a search for hops corrected in HSE06 (with a learned potential, which alone relaxed some or all structures) run on rhombohedral BaSrO₂ (space group R3̄m) finished: lowest barrier to long-range interstitial H migration with the HSE06 hybrid functional = 0.58 eV